First-principles data

According to DFT-PBEsol, Nb2O5 [C2] has a unit-cell volume (70 atoms) of 956.2 Å³ and a volume per atom of 13.66 Å³.
According to DFT-r2SCAN, Ta<sub>8</sub>Al [I4/mmm, No. 139] has a unit-cell volume (18 atoms) of 320.9 Å³.
At the DFT (LDA) level, Pb6SeS2Te3 [P31m] shows a unit-cell volume (12 atoms) of 444.9 Å³.
According to r²SCAN+rVV10, In2BiP [I-42d] has a unit-cell volume of 495.7 Å³ and a number of atoms in the cell of 16.